DFT results

[PBEsol] monoclinic Ba4SnSiTe8 (space group Pm): unit-cell volume = 520.0 Å³, number of formula units Z = 1, volume per atom = 37.14 Å³